Sc₆PtNaI₁₂(112̄0) [R3̄]; r²SCAN+rVV10; energy of adsorption of CO using the density functional chosen for this attempt: -0.76 eV; adsorbate bond length d(CO): 1.127 angstrom